{"compound": "parsonsite (Pb2UO2(PO4)2)", "system": "300 K", "method": "r²SCAN", "median phonon MFP for thermal transport [nm]": 12, "median speed of heat-carrying phonons [km s⁻¹]": 1.7, "thermal-conductivity-weighted median phonon lifetime [ps]": 8.0}
{"compound": "orthorhombic BaGdFe2O5", "space_group": "#51", "system": "300 K", "method": "r2SCAN+U", "median phonon MFP for thermal transport [nm]": 21, "median speed of heat-carrying phonons [km s⁻¹]": 2.7, "thermal-conductivity-weighted median phonon lifetime [ps]": 8.3}
{"compound": "monoclinic ordered Cd0.5Zn0.5Te", "space_group": "#8", "system": "300 K", "method": "r2SCAN+rVV10", "median phonon MFP for thermal transport [nm]": 120, "median speed of heat-carrying phonons [km s⁻¹]": 1.7, "thermal-conductivity-weighted median phonon lifetime [ps]": 66}
{"compound": "Mn2HfSe6", "space_group": "C2/m", "system": "at 300 K", "method": "r2SCAN+rVV10", "median phonon MFP for thermal transport [nm]": 62, "median speed of heat-carrying phonons [km s⁻¹]": 1.9, "thermal-conductivity-weighted median phonon lifetime [ps]": 29}
{"compound": "La3GaO6", "space_group": "Cmc21", "system": "at 300 K", "method": "r²SCAN", "median phonon MFP for thermal transport [nm]": 44, "median speed of heat-carrying phonons [km s⁻¹]": 2.6, "thermal-conductivity-weighted median phonon lifetime [ps]": 13}
{"compound": "triclinic Mg2MnSbO6", "space_group": "#1", "system": "600 K", "method": "r2SCAN+U", "median phonon MFP for thermal transport [nm]": 23, "median speed of heat-carrying phonons [km s⁻¹]": 4.1, "thermal-conductivity-weighted median phonon lifetime [ps]": 4.7}
{"compound": "tetragonal BiNiTaO6", "space_group": "#102", "system": "300 K", "method": "r2SCAN+U", "median phonon MFP for thermal transport [nm]": 39, "median speed of heat-carrying phonons [km s⁻¹]": 2.7, "thermal-conductivity-weighted median phonon lifetime [ps]": 12}
{"compound": "SrCaTe4", "space_group": "P4/nbm", "system": "at 300 K", "method": "r2SCAN+rVV10", "median phonon MFP for thermal transport [nm]": 20, "median speed of heat-carrying phonons [km s⁻¹]": 2.0, "thermal-conductivity-weighted median phonon lifetime [ps]": 9.6}
{"compound": "beta-Ca3Al2N4", "system": "300 K", "method": "r²SCAN", "median phonon MFP for thermal transport [nm]": 42, "median speed of heat-carrying phonons [km s⁻¹]": 4.7, "thermal-conductivity-weighted median phonon lifetime [ps]": 8.0}
{"compound": "trigonal YAg2InO4", "space_group": "#164", "system": "600 K", "method": "r²SCAN", "median phonon MFP for thermal transport [nm]": 15, "median speed of heat-carrying phonons [km s⁻¹]": 2.9, "thermal-conductivity-weighted median phonon lifetime [ps]": 5.1}
{"compound": "rhombohedral CeCr(BO3)2", "space_group": "#148", "system": "600 K", "method": "r2SCAN+U", "median phonon MFP for thermal transport [nm]": 14, "median speed of heat-carrying phonons [km s⁻¹]": 3.4, "thermal-conductivity-weighted median phonon lifetime [ps]": 4.3}
{"compound": "monoclinic Sr2CoRuO6", "space_group": "#12", "system": "300 K", "method": "r2SCAN+U", "median phonon MFP for thermal transport [nm]": 6.6, "median speed of heat-carrying phonons [km s⁻¹]": 2.9, "thermal-conductivity-weighted median phonon lifetime [ps]": 3.2}
{"compound": "monoclinic BaY2F8 (BYF)", "space_group": "#12", "system": "600 K", "method": "r²SCAN", "median phonon MFP for thermal transport [nm]": 3.6, "median speed of heat-carrying phonons [km s⁻¹]": 2.5, "thermal-conductivity-weighted median phonon lifetime [ps]": 1.5}
{"compound": "monoclinic P2Se", "space_group": "#11", "system": "600 K", "method": "r2SCAN+rVV10", "median phonon MFP for thermal transport [nm]": 18, "median speed of heat-carrying phonons [km s⁻¹]": 2.5, "thermal-conductivity-weighted median phonon lifetime [ps]": 6.0}
{"compound": "ZnV3O8", "space_group": "Iba2", "system": "at 300 K", "method": "r2SCAN+U", "median phonon MFP for thermal transport [nm]": 20, "median speed of heat-carrying phonons [km s⁻¹]": 3.1, "thermal-conductivity-weighted median phonon lifetime [ps]": 6.3}
{"compound": "monoclinic Ba2GaSbO", "space_group": "#11", "system": "600 K", "method": "r2SCAN+rVV10", "median phonon MFP for thermal transport [nm]": 14, "median speed of heat-carrying phonons [km s⁻¹]": 1.8, "thermal-conductivity-weighted median phonon lifetime [ps]": 6.6}